Calculated properties

We ran DFT-r2SCAN on melilite-type Ba<sub>2</sub>ZnGe<sub>2</sub>OS<sub>6</sub> (T = 600 K) and found that its lattice thermal conductivity is 1.1 W/(m K), its isotopically pure lattice thermal conductivity is 1.1 W/(m K), its lattice thermal conductivity in 100 nm grains is 0.83 W/(m K), its lattice thermal diffusivity is 0.68 mm²/s, its isochoric heat capacity is 1.60 MJ/(m³ K) and its heat capacity weighted anharmonic linewidth percent of frequency is 5.3.
When NiAlCrO<sub>4</sub> (space group P4<sub>1</sub>22, #91) (T = 600 K) is calculated with r2SCAN+U, the lattice thermal conductivity is 18 W/(m K), the isotopically pure lattice thermal conductivity is 18 W/(m K), the lattice thermal conductivity in 100 nm grains is 9.5 W/(m K), the lattice thermal diffusivity is 4.7 mm²/s, the isochoric heat capacity is 3.85 MJ/(m³ K) and the heat capacity weighted anharmonic linewidth percent of frequency is 1.3.
We ran r2SCAN+rVV10 on CuIn<sub>5</sub>Se<sub>4</sub>S<sub>4</sub> (space group P-42m, #111) (T = 300 K) and found that its lattice thermal conductivity (a) is 4.0 W/(m K), its lattice thermal conductivity (b) is 4.0 W/(m K) and its lattice thermal conductivity (c) is 2.9 W/(m K).
When Cu<sub>4</sub>SnP<sub>10</sub> (space group R3m, #160) (T = 600 K) is calculated with DFT-r2SCAN, the lattice thermal conductivity is 1.3 W/(m K), the isotopically pure lattice thermal conductivity is 1.3 W/(m K), the lattice thermal conductivity in 100 nm grains is 1.1 W/(m K), the lattice thermal diffusivity is 0.57 mm²/s, the isochoric heat capacity is 2.19 MJ/(m³ K) and the heat capacity weighted anharmonic linewidth percent of frequency is 5.7.